According to r2SCAN+rVV10, monoclinic NH4Eu(SO4)2 (#14) has a mean atoms-in-molecules (AIM) charge on N of -1.16 e, a mean atoms-in-molecules (AIM) charge on H of 0.51 e, a mean atoms-in-molecules (AIM) charge on Eu of 2.23 e, a mean atoms-in-molecules (AIM) charge on S of 4.08 e and a mean atoms-in-molecules (AIM) charge on O of -1.41 e.

According to r²SCAN, K2NaZnH5 (I4/mcm) has an average Bader volume per K atom of 20.9 Å3, an average Bader volume per Na atom of 12.4 Å3, an average Bader volume per Zn atom of 17.0 Å3 and an average Bader volume per H atom of 14.9 Å3.

At the r²SCAN level, Ca2Ni4Ge3 (Cmce) shows a Ca 3d contribution to N(EF) in states per eV per Ca atom of 0.27, a Ni 3d contribution to N(EF) in states per eV per Ni atom of 0.63, a Ge 4s contribution to N(EF) in states per eV per Ge atom of 0.056 and a Ge 4p contribution to N(EF) in states per eV per Ge atom of 0.41.

According to MACE-MPA-0+D3(BJ) (machine-learned potential), monoclinic ordered Ba0.5Sr0.5ScS3 (#8) has a lowest Γ-point phonon frequency excluding acoustic modes (imaginary reported as negative) of 64.73 cm-1.